Simulation summary

Crystal & Space group & System & measured & Theory & Remark & Result \\
\hline
SiP & R3̄m, rhombohedral & - & - & r²SCAN+rVV10 & - & hole mass (in the ab plane) 1.4 m_e; hole mass (along c) 0.17 m_e \\
Ga₂NbTi & Amm2, orthorhombic & - & - & r2SCAN meta-GGA & - & resistivity times mean free path along worst axis 14.8 ×10⁻¹⁶ Ω m² \\
Cs2MoBr2Cl4 & I4/mmm & - & - & r²SCAN+U+rVV10 & - & hole mass (in the ab plane) 3.5 m_e; hole mass (along c) 14 m_e \\
CdAg₂SiTe₂Se₂ & C2, monoclinic & - & - & r²SCAN and r²SCAN+rVV10 & - & largest Pockels coefficient 8.23 pm/V; largest n3r 201 pm/V; largest n3r over the permittivity along the field 18.1 pm/V \\
GdBiCu2O2Se2 & P4mm & - & - & r2SCAN meta-GGA & - & distance to the next valence band of its spin 0.00 eV \\
Ca₄Si₃O₁₁H₂ & Ama2, orthorhombic & - & - & r2SCAN meta-GGA & - & mean Bader basin volume (Ca) 11.9 Å³; mean Bader basin volume (H) 2.2 Å³; mean Bader basin volume (Si) 2.8 Å³; mean Bader basin volume (O) 16.4 Å³ \\
C54 TiGe2 & Fddd & +2% uniaxial strain along [100] & unstrained TiGe2 (Fddd): band gap = 0 eV (metallic, no gap) & HISS+SOC & - & calculated band gap 0.00 eV \\
NaZn13-type Cu₁₃La(111) surface & - & outermost layer a half-occupied layer of Cu, subsurface 3 Cu and Cu & - & r2SCAN meta-GGA & - & work function 4.38 eV \\
Ir₆La₄O₁₉ & I23, cubic & - & - & r2SCAN meta-GGA & - & bulk modulus 137 GPa \\
RhIn2 & P4/mmm & - & - & WC & - & volume 21.2 Å³ per atom \\
Sr2Mg4Sn3Ge & P-4m2 & - & - & r2SCAN meta-GGA & - & interband ε2 (0.5 eV) 19; interband ε2 (0.75 eV) 10; interband ε2 (1 eV) 6.5; interband ε2 (1.25 eV) 4.8; interband ε2 (1.5 eV) 5.2; interband ε2 (2 eV) 12 \\
Ba₃Si₂B₆O₁₆ & P1̄, triclinic & holes & - & r²SCAN with spin–orbit coupling & The holes are so heavy that they may hop rather than move in bands, which the calculation assumes & Seebeck coefficient at 300 K (doping 1e+18 per cm³) 763 μV/K; Seebeck coefficient at 300 K (doping 1e+19 per cm³) 565 μV/K; Seebeck coefficient at 300 K (doping 1e+20 per cm³) 368 μV/K; Seebeck coefficient at 300 K (doping 1e+21 per cm³) 176 μV/K \\
beta-cristobalite SiO₂ & I4̄2d, tetragonal & - & SiO2 (alpha, P3121): formation enthalpy = -910.94 kJ/mol (298 K) & RPA@r²SCAN & - & formation energy -3.04 eV per atom \\
Sc₂Sr₃TeO₉ & P3̄m1, trigonal & - & - & r2SCAN meta-GGA & - & volume 13.2 Å³ per atom \\
Nb₅SnSe₈ & C2/m, monoclinic & - & - & r2SCAN meta-GGA & - & states at the Fermi level 0.37 per eV per atom \\
CrTa₂S₆ & C2/m, monoclinic & neutral missing S atom (VS) (next to 1 Cr and 2 Ta), 36-atom supercell, referenced to the pure elements & - & SevenNet-0 (machine-learned potential) & doubtful: it includes the strain energy of another functional's geometry & formation energy 1.97 eV \\